DFT results

crystal & space group & case & lab value & method & remark & result \\
\hline
intermetallic Co$_{7}$Al$_{3}$ & C2/m & - & - & r²SCAN & - & resistivity times mean free path along worst axis 14.6 ×10⁻¹⁶ Ω m²; spin polarisation of current 82 % \\
CGa$_{3}$GeN$_{3}$ & Pm & - & - & r²SCAN & - & lattice constant a 5.216 Å; lattice constant b 3.195 Å; lattice constant c 5.531 Å; density 6.051 g/cm³; mean distance to the nearest neighbour 1.932 Å; β of the conventional cell 90.13 ° \\
hexagonal CaAgP (10-10) on orthorhombic SrZnO$_{2}$ (101) & - & - & - & r²SCAN+rVV10 with HSE06 band edges & - & valence offset (film less substrate) 2.78 eV; conduction offset (film less substrate) -0.93 eV \\
Hg3Zn5Se8 & P-4 & - & - & r²SCAN+rVV10 & - & volume 24.7 Å³/atom \\
ZrSSe on PtTe2 & - & - & - & HSE06 with r²SCAN's spin-orbit shift & unreliable, as it has next to no gap & computed lower sheet's gap 0.646 eV; computed upper sheet's gap 1.38 eV \\
C18H12F4 & P-1 & - & - & r²SCAN+rVV10 & - & nearest neighbours (C–H) 1.08 Å; nearest neighbours (C–F) 1.35 Å; nearest neighbours (C–C) 1.36 Å \\
rubidium iron iodide Rb$_{3}$Fe$_{2}$I$_{8}$ & P1 & - & - & r²SCAN+U+rVV10 & - & energy above hull 46 meV/atom; density 4.02 g/cm³; formation energy with spin-orbit coupling -0.944 eV/atom \\
barium strontium oxide BaSr$_{2}$O$_{3}$ & P-3m1 & - & - & r²SCAN & - & computed least direct gap 3.18 eV \\
NbO$_{8}$ScSi$_{2}$ & I-4m2 & hole transport & - & r²SCAN + spin-orbit coupling & - & Seebeck coefficient at 900 K (doping 1e+18 per cm³) 804 μV/K; Seebeck coefficient at 900 K (doping 1e+19 per cm³) 606 μV/K; Seebeck coefficient at 900 K (doping 1e+20 per cm³) 409 μV/K; Seebeck coefficient at 900 K (doping 1e+21 per cm³) 225 μV/K \\
cesium gadolinium chloride Cs$_{3}$Gd$_{2}$Cl$_{9}$ & R-3c & - & - & r²SCAN+rVV10 & - & largest spin moment within a sphere 6.93 μB; best other order less best altermagnet 0.0 meV per magnetic atom \\
BrCl$_{3}$CrCu & P1 & - & - & r²SCAN & not the ground state & hole mass (harmonic mean over directions) 2.933 m_e; largest spin moment on one atom 2.814 μB \\
Ca4As2Te & Fd-3m & - & - & r²SCAN+rVV10 & - & field gradient Vzz (Ca) -0.95 ×10²¹ V/m²; field gradient's asymmetry (Ca) 0.00; quadrupole coupling size (Ca) 0.933 MHz; highest NQR line (Ca) 0.200 MHz; field gradient Vzz (As) -3.78 ×10²¹ V/m²; field gradient's asymmetry (As) 0.00 \\
calcium zirconium lead oxide CaZrPbO$_{5}$ & P-1 & - & - & EV93 & - & hole mass (harmonic mean over directions) 2.460 m_e \\
nickel manganese iron selenide NiMnFeSe$_{3}$ & P2$_{1}$/m & - & - & HSE06 & - & computed band gap 0.00 eV \\
CLi$_{2}$N$_{2}$ & I4/mmm & at 300 kelvin & - & r²SCAN & - & isochoric heat capacity 2.30 MJ/(m³ K) \\
indium gallium antimonide In$_{3}$GaSb$_{4}$ & I-42m & (101)-oriented surface, In-terminated, with Sb beneath, from the bulk band edges & - & r²SCAN+rVV10 & - & surface ionization energy 4.67 eV \\
CmAt$_{3}$ & R-3 & - & - & HSE06 & - & computed least direct gap 3.57 eV; computed band gap with spin-orbit coupling 2.23 eV \\
orthorhombic AgAlO$_{2}$ & - & beryllium incorporated on the aluminum sublattice (BeAl) & - & derived from HSE06, and from the study of a defect (r²SCAN+rVV10, against HSE06's band edges) & - & distance of the dopant's acceptor level from the nearer band edge 1.19 eV \\
Mg$_{3}$SSe$_{2}$ & Cc & magnesium vacancy (VMg), Wyck. 4a, frac. coords. 0.02 0.42 0.01, most defect-favoring growth limit & - & r²SCAN+rVV10 with HSE06 band edges & further charges may be stable & formation energy with Fermi level at valence band top (charge +4) 1.93 eV; formation energy with Fermi level at valence band top (charge +3) 1.20 eV; formation energy with Fermi level at valence band top (charge +2) 1.00 eV; formation energy with Fermi level at valence band top (charge 0) 3.17 eV; formation energy with Fermi level at valence band top (charge -1) 3.79 eV; formation energy with Fermi level at valence band top (charge -2) 6.17 eV \\
intermetallic Ni$_{3}$Fe & Pmmn & under biaxial strain of -2% in the (001) plane & unstrained Fe0.25Ni0.75 (Pm-3m): saturation moment per atom = 1.22 μB (single crystal, 300 K, atomically ordered, volume magnetization) & GAM & - & net moment 1.19 μB/atom \\
silver zinc gallium selenide AgZnGaSe$_{3}$ & Cm & under uniaxial strain of +0.5% in the [010] direction & - & HSE06 & - & longest distance from Se to its first shell of neighbours 2.662 Å; mean transverse strain -0.147 % \\
Ge$_{4}$SeTe$_{3}$ & Pm & under uniaxial strain of -0.8% in the [100] direction & - & r²SCAN+rVV10 & - & lattice constant a 4.281 Å; lattice constant b 4.121 Å; lattice constant c 11.93 Å; density 5.948 g/cm³; mean distance to the nearest neighbour 2.737 Å; shortest distance from Te to its first shell of neighbours 2.796 Å \\
molybdenum arsenide MoAs$_{2}$ & C2/m & under biaxial strain of +0.8% in the (001) plane & - & r²SCAN & - & lowest optical phonon at the zone centre (negative if imaginary) 140.9 cm⁻¹ \\
Li$_{3}$VO$_{4}$·6H$_{2}$O & R3 & at 300 kelvin & - & r²SCAN & - & lattice thermal conductivity 3.0 W/(m K); isotopically pure lattice thermal conductivity 3.0 W/(m K); lattice thermal conductivity in 100 nm grains 2.3 W/(m K); lattice thermal diffusivity 1.3 mm²/s; isochoric heat capacity 2.32 MJ/(m³ K) \\